* Mo$_{3}$TaTi$_{2}$ [Cmmm]: DFT (PBEsol) (remark: without LO-TO splitting) highest zone-center phonon 259 cm-1
* CsIrTe$_{2}$ [R$\bar{3}$m], uniaxial ε_[0001] = +2.25%, ε$_{⊥}$ = 0: DFT (r2SCAN) (remark: without LO-TO splitting) highest zone-center phonon 170 cm-1
* CuGe$_{2}$PdSc [I$\bar{4}$m2], -1.2% (001) biaxial strain: DFT (r2SCAN) (remark: without LO-TO splitting) highest zone-center phonon 304 cm-1
* AlCrF$_{6}$In [C2]: r²SCAN+U (remark: without LO-TO splitting) highest zone-center phonon 585 cm-1
* SSc$_{2}$Se$_{2}$ [C2/m]: DFT (r2SCAN) (remark: without LO-TO splitting) highest zone-center phonon 323 cm-1
* CoMn$_{4}$Pd [P4/mmm]: DFT (PBEsol) (remark: doubtful: the run may have ended in a false, metastable or unconverged electronic or spin state; without LO-TO splitting) highest zone-center phonon 243 cm-1
* O$_{4}$Rb$_{2}$Te [I$\bar{4}$2m]: r²SCAN+D3(BJ)-ATM (remark: without LO-TO splitting) highest zone-center phonon 797 cm-1
* AgGaTiZn [P4mm]: DFT (PBEsol) (remark: without LO-TO splitting) highest zone-center phonon 232 cm-1